Calculated properties

crystal & space group & theory & remark & energy per atom referenced to the P-6m2 structure [meV atom⁻¹] \\
\hline
ruthenium monoboride (RuB) & #194 & optB88-vdW & doubtful: it includes the strain energy of another functional's geometry & 62.26 \\